Computed values

* trigonal AlGaNP in P3m1: vdW-DF-cx unit-cell volume 62.15 Å³, number of atoms in the cell 4
* half-Heusler PtTiGe in F-43m: PBEsol unit cell volume (12 atoms) 207.5 Å³, volume per atom 17.29 Å³
* orthorhombic Ga8Ir3Tm3 in Immm: r²SCAN unit cell volume 490.8 Å³, number of formula units Z 2
* rhombohedral InZn2Ba4 in R-3m: r²SCAN unit cell volume (hexagonal axes, 21 atoms) 847.5 Å³